Calculated properties

CuPt2Co (space group #123) | EAM (force field) | incompressibility 214 GPa
TiCu3LiS4 (space group #215) | DFT (r2SCAN) | ΔHf -0.97 eV/atom
CoLaBa2O6 (space group #225), +2% (001) biaxial strain, out-of-plane dimension fixed | DFT (r2SCAN) | avg. NN distance rNN 2.148 angstrom | shortest La–neighbor distance in the first coordination shell 2.303 angstrom | distance from La to its farthest first-shell neighbor 2.381 angstrom
cubic strontium zirconate (100)/titanium disulfide (0001) stack | r2SCAN+rVV10 | work of separation (WoS) 0.549 J m⁻² | minimum atom–atom distance between film and substrate 2.88 angstrom | interfacial dipole energy -0.679 eV